Within r2SCAN+U, Sr₂MnNbO₆ (space group I4/m, No. 87) is found to have a C11 of 294 GPa, a C12 of 94.3 GPa, a C13 of 105 GPa, a C33 of 224 GPa, a C44 of 70.2 GPa and a C66 of 98.3 GPa.

Within DFT-r2SCAN, Fe2Ni5 (space group C2/c) is found to have a C44 of 65.4 GPa, a C55 of 107 GPa, a C66 of 75.6 GPa, a C15 of 24.0 GPa, a C25 of -18.5 GPa and a C35 of 14.2 GPa.

CuC2S2O6F6 (space group P-1) was studied in r2SCAN+rVV10, where its C11 equals 61.3 GPa, its C12 equals 5.4 GPa, its C13 equals 8.9 GPa, its C22 equals 35.1 GPa, its C23 equals 10.9 GPa and its C33 equals 44.6 GPa.

Within DFT-r2SCAN, Nb₂Fe (space group I4/mcm, No. 140) is found to have a C11 of 249 GPa, a C12 of 136 GPa, a C13 of 139 GPa, a C33 of 281 GPa, a C44 of 47.5 GPa and a C66 of 55.1 GPa.

Within DFT-r2SCAN, BaRh₂(P₂O₇)₂ (space group P1̄, No. 2) is found to have a C24 of -3.9 GPa, a C25 of 1.0 GPa, a C26 of -27.6 GPa, a C34 of 3.3 GPa, a C35 of 8.7 GPa and a C36 of -1.9 GPa.

Within DFT-r2SCAN, BaPd₃Sn₂ (space group P6mm, No. 183) is found to have a C11 of 105 GPa, a C12 of 59.8 GPa, a C13 of 78.9 GPa, a C33 of 149 GPa and a C44 of 34.0 GPa.

Within DFT-r2SCAN, Ta₃Mo (space group Immm, No. 71) is found to have a C44 of 93.0 GPa, a C55 of 82.5 GPa and a C66 of 44.3 GPa.

Within DFT-r2SCAN, La₂Cu₄Ga₃Al (space group P4̄m2, No. 115) is found to have a C11 of 166 GPa, a C12 of 37.9 GPa, a C13 of 75.3 GPa, a C33 of 125 GPa, a C44 of 44.7 GPa and a C66 of 30.3 GPa.

MgAu₂(SO₄)₄ (space group Fdd2, No. 43) was studied in DFT-r2SCAN, where its C11 equals 142 GPa, its C12 equals 22.0 GPa, its C13 equals 40.3 GPa, its C22 equals 47.3 GPa, its C23 equals 25.2 GPa and its C33 equals 80.9 GPa.

Within DFT-r2SCAN, Ba₅Ge₄ (space group C2/m, No. 12) is found to have a C11 of 37.8 GPa, a C12 of 25.9 GPa, a C13 of 17.1 GPa, a C22 of 64.4 GPa, a C23 of 18.6 GPa and a C33 of 47.4 GPa.

Within DFT-r2SCAN, Cu₄Zn₅Ga (space group C2/m, No. 12) is found to have a C11 of 173 GPa, a C12 of 82.1 GPa, a C13 of 86.6 GPa, a C22 of 162 GPa, a C23 of 80.9 GPa and a C33 of 172 GPa.

Within DFT-r2SCAN, NdPS (space group Pnma, No. 62) is found to have a C11 of 166 GPa, a C12 of 19.9 GPa, a C13 of 48.3 GPa, a C22 of 193 GPa, a C23 of 40.1 GPa and a C33 of 144 GPa.

Within DFT-r2SCAN, ZnGaAlSe4 (space group I-4) is found to have a C16 of -0.1 GPa.

Within DFT-r2SCAN, La4MgGa (space group Pm) is found to have a C44 of 20.4 GPa, a C55 of 14.4 GPa, a C66 of 22.4 GPa, a C15 of 2.8 GPa, a C25 of 5.8 GPa and a C35 of -0.7 GPa.

Within DFT-r2SCAN, Ba2Mg2Zn3 (space group C2/m) is found to have a C46 of -6.0 GPa.

Within r2SCAN+rVV10, InSn₂Bi (space group Fm3̄m, No. 225) (remark: elastically unstable) is found to have a C11 of 39.0 GPa, a C12 of 56.9 GPa and a C44 of 14.8 GPa.

Cu₂MgSiSe₃S (space group Cm, No. 8) was studied in DFT-r2SCAN, where its C11 equals 116 GPa, its C12 equals 41.7 GPa, its C13 equals 58.3 GPa, its C22 equals 116 GPa, its C23 equals 56.0 GPa and its C33 equals 87.2 GPa.

LaGa₄Al (space group Cmcm, No. 63) was studied in DFT-r2SCAN, where its C11 equals 90.1 GPa, its C12 equals 51.8 GPa, its C13 equals 55.7 GPa, its C22 equals 113 GPa, its C23 equals 31.4 GPa and its C33 equals 124 GPa.

Mn₃CrS₈ (space group R3̄m, No. 166) was studied in r2SCAN+rVV10, where its C11 equals 115 GPa, its C12 equals 25.3 GPa, its C13 equals 21.5 GPa, its C33 equals 28.7 GPa, its C44 equals 7.4 GPa and its C14 equals 0.4 GPa.

Within r2SCAN+U, Ca₂CrAsO₆ (space group P2₁/m, No. 11) is found to have a C11 of 300 GPa, a C12 of 124 GPa, a C13 of 125 GPa, a C22 of 326 GPa, a C23 of 114 GPa and a C33 of 293 GPa.

Within DFT-r2SCAN, SrRh4Zn8 (space group I4/mmm) is found to have a C11 of 211 GPa, a C12 of 48.4 GPa, a C13 of 78.2 GPa, a C33 of 224 GPa, a C44 of 50.1 GPa and a C66 of 22.5 GPa.

AgZnInTe₃ (space group Cm, No. 8) was studied in r2SCAN+rVV10 and r2SCAN, where its C46 equals -5.0 GPa.

NaMn3Cl8 (space group C2/m) was studied in r2SCAN+U+rVV10, where its C44 equals 5.6 GPa, its C55 equals 4.7 GPa, its C66 equals 19.8 GPa, its C15 equals -1.2 GPa, its C25 equals 3.1 GPa and its C35 equals 0.4 GPa.

Ba2Sr3Ca4 (space group C2/m) was studied in DFT-r2SCAN, where its C44 equals 11.6 GPa, its C55 equals 10.4 GPa, its C66 equals 10.9 GPa, its C15 equals -0.5 GPa, its C25 equals 0.8 GPa and its C35 equals 0.0 GPa.

Within r2SCAN+rVV10, cryolite-type Na₃YCl₆ is found to have a C44 of 10.9 GPa, a C55 of 9.2 GPa, a C66 of 15.2 GPa, a C15 of -1.0 GPa, a C25 of 0.1 GPa and a C35 of 3.4 GPa.

YAuAl (space group Pnma, No. 62) was studied in DFT-r2SCAN, where its C11 equals 166 GPa, its C12 equals 58.6 GPa, its C13 equals 67.4 GPa, its C22 equals 175 GPa, its C23 equals 81.3 GPa and its C33 equals 157 GPa.

Ca₂PtCuAl₄ (space group Amm2, No. 38) was studied in DFT-r2SCAN, where its C44 equals 43.3 GPa, its C55 equals 40.7 GPa and its C66 equals 77.5 GPa.

Within DFT-r2SCAN, TiIrAuZn (space group P4mm, No. 99) is found to have a C11 of 268 GPa, a C12 of 119 GPa, a C13 of 139 GPa, a C33 of 216 GPa, a C44 of 78.5 GPa and a C66 of 70.3 GPa.

La₃Sc (space group I4/mmm, No. 139) was studied in DFT-r2SCAN, where its C11 equals 43.3 GPa, its C12 equals 23.1 GPa, its C13 equals 22.4 GPa, its C33 equals 48.9 GPa, its C44 equals 27.1 GPa and its C66 equals 25.3 GPa.

Mn₂P₂O₇ (space group P2₁/c, No. 14) was studied in r2SCAN+U, where its C44 equals 61.8 GPa, its C55 equals 72.8 GPa, its C66 equals 69.0 GPa, its C15 equals 4.4 GPa, its C25 equals 0.7 GPa and its C35 equals 21.1 GPa.

Within DFT-r2SCAN, BaSF (space group C2/m, No. 12) is found to have a C11 of 80.1 GPa, a C12 of 32.8 GPa, a C13 of 36.6 GPa, a C22 of 87.2 GPa, a C23 of 32.9 GPa and a C33 of 62.4 GPa.

Within DFT-r2SCAN, ZrTiC (space group C2/m, No. 12) is found to have a C46 of 12.0 GPa.